Task: estimate the PET-OMAD-S (machine-learned potential) result for AgZn2GaS4 [Pmn21].
Answer: unit-cell volume 321.1 Å³ and number of atoms in the cell 16

Q: What does r²SCAN+U+rVV10 give for CrTiBr6 [P42/m]?
A: The volume of the unit cell (16 atoms) is 479.2 Å³.

Q: What does DFT-PBE give for δ-NbN?
A: The cell volume (8 atoms) is 87.00 Å³.

Task: estimate the DFT-HSE06 result for Cs2LiYF6 [Fm-3m].
Answer: unit cell volume 699.6 Å³ and number of atoms in the cell 40

Task: estimate the BEEF-vdW result for CsIr2Al9 [P6/mmm].
Answer: unit cell volume 240.5 Å³ and number of formula units Z 1

Task: estimate the DFT-r2SCAN result for ZrO2 [C2/m].
Answer: cell volume V (Z = 6) 268.2 Å³

Q: What does rev-vdW-DF2 give for TiPtS2Se2 [P-3m1]?
A: The cell volume V is 122.9 Å³ and the number of atoms in the cell is 6.

Q: What does DFT-PBE give for Cs2IBr [Fm-3m]?
A: The cell volume V is 762.6 Å³ and the number of atoms in the cell is 16.

Q: What does DFT-PBEsol give for Ba3Cd2P4 [C2/m]?
A: The unit cell volume is 451.7 Å³ and the number of atoms in the cell is 18.

Task: estimate the DFT-r2SCAN result for Cs3YBiSb [Pccm].
Answer: conventional cell volume (Z = 4) 1257 Å³ and volume per atom 52.38 Å³

Q: What does HSE06+D3 give for Y2Te3 [R-3m]?
A: The unit cell volume (hexagonal axes, Z = 3) is 483.3 Å³ and the volume per atom is 32.22 Å³.

Task: estimate the DFT-r2SCAN result for PdBe2 [P63/mmc].
Answer: unit cell volume (Z = 4) 119.6 Å³

Q: What does DFT-r2SCAN give for IrZn7 [Fm-3m]?
A: The unit cell volume (Z = 4) is 441.9 Å³ and the volume per atom is 13.81 Å³.

Task: estimate the PET-OMat-S (machine-learned potential) result for stannite Cu2ZnGeS4.
Answer: volume of the unit cell (Z = 2) 304.5 Å³

Q: What does PBE+D3(BJ) give for MgSn2O3 [P21/m]?
A: The unit-cell volume is 205.0 Å³ and the number of atoms in the cell is 12.

Q: What does PET-OMat-S (machine-learned potential) give for Ni2CuPb [I4/mmm]?
A: The unit-cell volume is 113.2 Å³, the number of formula units Z is 2 and the volume per atom is 14.15 Å³.

Q: What does HSE06+D3 give for BaTeS [P21/m]?
A: The volume of the unit cell (Z = 2) is 199.4 Å³.

Q: What does DFT (LDA) give for PbGeO4 [P21/c]?
A: The unit cell volume is 127.2 Å³, the number of atoms in the cell is 12 and the volume per atom is 10.60 Å³.

Task: estimate the DFT-r2SCAN result for MgPtCm2O6 [P21/c].
Answer: conventional cell volume 242.0 Å³ and number of atoms in the cell 20

Task: estimate the DFT-r2SCAN result for Sc2PtAl4Si2 [I4/mmm].
Answer: cell volume V (18 atoms) 314.6 Å³

Q: What does DFT-PBE give for GaAs?
A: The unit cell volume is 191.9 Å³ and the number of atoms in the cell is 8.

Q: What does DFT-r2SCAN give for ScZnGa4 [Immm]?
A: The unit cell volume (Z = 2) is 203.3 Å³.

Task: estimate the MS1 result for ZrMoSi4C6 [Pmm2].
Answer: volume of the conventional unit cell (12 atoms) 140.8 Å³

Q: What does DFT-r2SCAN give for CoIBr [Pna21]?
A: The unit cell volume is 411.4 Å³, the number of atoms in the cell is 12 and the volume per atom is 34.28 Å³.